Phosphorus replacing sulfur in Cu2ZnSiS4 (#62) was studied in r2SCAN+rVV10, where its RT width of the acceptor PL band equals 0.15 eV.